Computed values

Calculations on cubic Ba2BiTaO6 in Fm-3m with PBEsol yield a formation energy of -2.57 eV per atom.
With HSE06, we obtain for Ca₄PdIn in C2/c (remark: doubtful: it includes the strain energy of another functional's geometry) a formation energy of -0.47 eV per atom.
Calculations on HfNiSi in I4/mmm with MS2 (remark: doubtful: it includes the strain energy of another functional's geometry) yield a formation energy of -0.73 eV per atom.
With SG4, we obtain for La3Ir7Pd2 in R-3m a formation energy of -0.53 eV per atom.